Formula; Symmetry; Functional; Result
CsSb2F7; C2/c, no. 15; DFT-r2SCAN; "average on-site IFC (Cs) 31 N/m; average on-site IFC (Sb) 335 N/m; average on-site IFC (F) 106 N/m"
Zr4Pt2N; Fd-3m, no. 227; DFT-r2SCAN; "average on-site IFC (Zr) 178 N/m; average on-site IFC (Pt) 123 N/m; average on-site IFC (N) 156 N/m"